Computed values

Task: estimate the r²SCAN result for arsenic monoselenide (P2_1/c).
Answer: bulk modulus B 8 GPa